Li7Ni5O12 (C2, monoclinic) / r2SCAN+U shifted to the HSE06 gap / refractive index n (λ → ∞) 2.57 / ε_inf 6.63 / refractive index at a wavelength of 589 nm 2.77 / long-wavelength birefringence 0.318 / birefringence at 589 nm 0.335 / E_onset (direct absorption, α = 1/μm) 1.97 eV
SrCaAl4O8 (Imm2, orthorhombic), at T = 600 K / DFT (r2SCAN) / intragranular κ_lat along the a axis (grain size 100 nm) 2.1 W/m·K / intragranular κ_lat along the b axis (grain size 100 nm) 2.1 W/m·K / grain-interior phonon thermal conductivity parallel to c at 100 nm grain size 2.0 W/m·K
Y2ZnC (P6_3/mmc, hexagonal) / DFT (r2SCAN) / ⟨q_Bader⟩(Y) 1.69 e / ⟨q_Bader⟩(Zn) -1.09 e / ⟨q_Bader⟩(C) -2.30 e
Cu2ZnSiSe4 (I-4) / DFT (r2SCAN) / Fröhlich α (electrons) 0.189 / electron polaron stabilization energy 6.0 meV / electron polaron effective mass 0.14 m0 / Fröhlich coupling constant α for holes 0.464 / hole polaron stabilization energy 15 meV / effective longitudinal optical phonon frequency 32 meV
BaHfSb2O8 (C2/m), on the lattice of BaHfAs2O8 / DFT (r2SCAN) / lowest optical phonon frequency at Γ (imaginary shown as negative) -45.31 cm-1 / direction-averaged optical dielectric constant 3.433 / isotropically averaged refractive index n(λ → ∞) 1.853
V3Re (P4/mmm, tetragonal) / mBEEF / atomic volume 13.4 A^3/atom
silver dicyanamide (Pnma, orthorhombic), +1.5% (001) biaxial strain / hybrid DFT (HSE06) / calculated minimum direct energy gap 5.112 eV
HfZr26P27 (Fm-3m, cubic) / DFT (r2SCAN) / ρ 5.63 g cm⁻³ / energy above the convex hull of competing phases 45 meV atom⁻¹ / energy of cohesion 6.06 eV atom⁻¹ / Fermi-level density of states 0.40 per eV per atom
barium iodate (Cc, monoclinic) / r2SCAN+rVV10 / ρ 5.03 g cm⁻³ / energy above the convex hull of competing phases 27 meV atom⁻¹ / energy of cohesion 3.64 eV atom⁻¹ [measured: Ba(IO3)2 (C2/c): density 5.23 g/cm³ (293 K)]
chalcostibite-type copper antimony diselenide, Se self-interstitial / r2SCAN+rVV10 with HSE06 band edges / number of unpaired electrons in the +1 charge state 1 / number of unpaired electrons in the 0 charge state 0.00 / number of unpaired electrons in the -2 charge state 0.00
MgPt2Ag (P4/mmm, tetragonal) / DFT (r2SCAN) / reflectivity at 450 nm 53 % / reflectivity at 550 nm 55 % / reflectivity at 633 nm 58 % / reflectivity at 650 nm 58 %
crystalline Nb on amorphous ZrO2 with 2 O/nm² between them / r2SCAN with HSE06 band edges (remark: a learned potential made the glass; doubtful) / EF − Ev at the interface 4.106 eV
A15 Mo3Al (Pm-3n, cubic), neutral missing Al atom, Al-rich growth conditions / DFT (r2SCAN) / ΔEf without atomic relaxation 4.05 eV / net moment change 0.0 Bohr magnetons
Sr2NiPt3Sb4 (P-4m2, tetragonal) / DFT (r2SCAN) / free-carrier plasma frequency 3.85 eV / square root of the mean-square Fermi velocity 4.98 ×10⁵ m/s / λ × ρ0 18.6 ×10⁻¹⁶ Ω m² / lowest plasma frequency ωp 2.90 eV / ωp,max 4.24 eV / resistivity scaling figure of merit ρλ for the best axis 15.0 ×10⁻¹⁶ Ω m²
C9H3I2NO2S (C2/c, monoclinic) / HSE12 / calculated VBM–CBM gap 3.89 eV
Rb2TaTe3O12 (R-3m, rhombohedral) / DFT (r2SCAN) / atomic volume 15.3 A^3/atom
In2Sn3S7 (P2_1/m, monoclinic) / r2SCAN+SOC (remark: The undoped crystal's own electrons and holes change the coefficient by 10 μV/K or more up to 10¹⁸ per cm³ at 600 K and up to 10¹⁹ at 900 K, and the second set's often at heavier doping and lower temperature too. Those values hang on the gap, and on giving electrons and holes the same relaxation time. r2SCAN usually makes a gap too narrow. HSE06 gives these bands a gap of 1.02 eV) / thermopower S (undoped, best-conducting direction, 600 K) -54 μV/K / intrinsic S at T = 600 K along the principal axis with the smallest σ -342 μV/K / intrinsic S at T = 900 K along the principal axis with the smallest σ -253 μV/K
4H-silicon carbide, missing Si atom paired with antisite C on the Si sublattice / hybrid DFT (HSE06) (remark: C_Si–v_Si can rearrange into a lower defect) / net spin magnetic moment ms at defect charge -3 1 Bohr magnetons
chalcopyrite magnesium germanium arsenide, at p = 4.5 GPa / hybrid DFT (HSE06) / lattice parameter a 5.863 Å / cell length c 10.77 Å / ρ 4.426 g cm⁻³ / mean nearest-neighbour distance 2.433 Å / shortest center-to-vertex distance in the Mg coordination polyhedron 2.557 Å / distance from Mg to its farthest first-shell neighbor 2.557 Å
KSnS4 (P21/c) / r2SCAN+rVV10 / ⟨q_Bader⟩(K) 0.85 e / ⟨q_Bader⟩(Sn) 1.64 e / ⟨q_Bader⟩(S) -0.62 e
FrCaBr3 (Pm-3m, cubic) / r2SCAN+rVV10 / mean Fr Bader volume 45.2 Å^3 / mean Ca Bader volume 13.2 Å^3 / mean Br Bader volume 41.3 Å^3
CsCr(CO3)2 (R-3, rhombohedral) / r2SCAN+U / Curie temperature (Tc) 15 K / mean-field estimate of the ordering temperature 30 K / ΘCW 30 K / magnon bandwidth 7.7 meV
Ba3Tc2O7 (I4/mmm, tetragonal) / DFT (r2SCAN) / energy above the convex hull 0.0 meV atom⁻¹ / energy of cohesion 5.72 eV atom⁻¹ / ρ 6.85 g cm⁻³
P-3m1 Ni2In3(01-11) on Fm-3m NdS(100) / r2SCAN+rVV10 / separation work 1.17 J m-2 / shortest interfacial contact distance 2.72 Å / contact potential difference (CPD) 2.00 eV